DFT results

v2-sregTM predicts that FeGe4O4 (Ibam, No. 72) has a near-Fermi-level density of states (DOS, window half-width ≈ 0.4 eV) of 0.291 states/eV per atom. HSE06 hybrid DFT gives a Cd(Al) center (10-fold site) in LaAl (Cmcm, No. 63) (1/16 substitution) a near-Fermi-level density of states (DOS, window half-width ≈ 0.4 eV) of 0.480 states/eV per atom.